Computed values

Compound & Symmetry & Case & Theory & Remark & Surface energy [J/m²] \\
\hline
NbN & P$\bar{6}$2m, #189 & (11$\bar{2}$0) slab & r²SCAN & - & 2.82 \\
BeZn$_2$Te$_3$ & Cmc2$_1$, #36 & (010) slab & r²SCAN & - & 0.31 \\
Pt$_3$TiSi$_6$ & P3m1, #156 & (11$\bar{2}$0) slab, 5.7 Å thick film & r²SCAN & - & 1.41 \\
Mo3Cr4 & I4/mmm & (110) surface, 10.5 Å film & HISS & doubtful: it includes the strain energy of another functional's geometry & 3.53 \\
IrRu$_2$Si$_3$ & P4/mmm, #123 & (110) slab, 4.2 Å thick film & HSE & doubtful: it includes the strain energy of another functional's geometry & 1.54 \\
ZnLi$_2$GeO$_4$ & Pmn2$_1$, #31 & (120) slab & GGA-PBEsol & - & 0.67 \\
Be$_{10}$Cd$_9$PbTe$_{20}$ & I$\bar{4}$, #82 & (101) slab & r2SCAN+rVV10 & may be polar & 0.56 \\
Cd$_3$Zr$_3$N & Fd$\bar{3}$m, #227 & (331) slab & r2SCAN+rVV10 & - & 1.78 \\
TcIn$_{30}$MgSe$_{40}$S$_8$ & P1, #1 & (001) slab & r2SCAN+rVV10 & may be polar & 0.46 \\
Fe$_4$PrB$_4$ & P4$_2$/n, #86 & (120) slab & r²SCAN & - & 2.15 \\
CaRhPtGa2 & P4/nmm & (100) surface, 4.2 Å film & r²SCAN & - & 1.29 \\
ZnPdY & Pnma, #62 & (001) slab, top layer Zn, then Pd & r²SCAN & - & 1.43 \\
ZrHf$_2$N$_2$ & R$\bar{3}$m, #166 & (01$\bar{1}$2) slab, top layer Hf, then N & r²SCAN & - & 2.38 \\
IrNaO$_2$ & R$\bar{3}$m, #166 & (0001) slab & r²SCAN & may be polar & 1.65 \\
Cu2BeGeSe4 & I-42m & (111) surface & r²SCAN & - & 0.44 \\
Al$_3$CuLu$_2$ & R$\bar{3}$m, #166 & (11$\bar{2}$3) slab & r²SCAN & - & 1.48 \\
scheelite-type ZnCaF$_4$ & - & (123) slab & r²SCAN & - & 0.65 \\
Nb$_2$S$_3$ & P2$_1$/m, #11 & (10$\bar{1}$) slab, top layer S, then S and S & r²SCAN & - & 0.24 \\
PbCa$_3$Se$_4$ & I4/mmm, #139 & (001) slab & r2SCAN+rVV10 & - & 0.51 \\
M'-type TaDyO$_4$ & - & (010) slab, top layer 2 O, then Dy & r²SCAN & - & 0.86 \\
Ta$_3$As & C2/c, #15 & (001) slab, top layer Ta, then Ta and Ta & r²SCAN & - & 1.77 \\
ZrSnSe4 & P-3m1 & (0001) surface & r2SCAN+rVV10 & - & 0.15 \\
Li4Fe3Cr3Sb2O16 & Cm & (20-1) surface & r2SCAN+U & may be polar & 1.38 \\
Y4Rh3 & I-43d & (111) surface & r²SCAN & - & 1.26 \\
ZnAgNiLa$_2$ & P2$_1$/m, #11 & (10$\bar{1}$) slab, top layer La, then Ag & r²SCAN & - & 0.74 \\
RhBa$_3$ & Cmcm, #63 & (110) slab, 12.2 Å thick film & SevenNet-l3i5 (machine-learned potential) & - & 0.25 \\
WMo2Tc3Al & P42/mmc & (001) surface & r²SCAN & - & 2.72 \\
MoScO$_4$ & Pbcn, #60 & (110) slab, top layer O, then Mo & r2SCAN+U & - & 1.01 \\
Ag3InI6 & C2 & (111) surface & r2SCAN+rVV10 & - & 0.19 \\
ZnCaSrAs$_2$ & Cmc2$_1$, #36 & (100) slab, 8.5 Å thick film & vdW-DF3-opt2 & doubtful: it includes the strain energy of another functional's geometry & 1.03 \\
SnZr$_3$O$_8$ & I$\bar{4}$2m, #121 & (105) slab & r²SCAN & - & 1.48 \\
TiTa5W5B2 & Amm2 & (015) surface & r²SCAN & - & 3.54 \\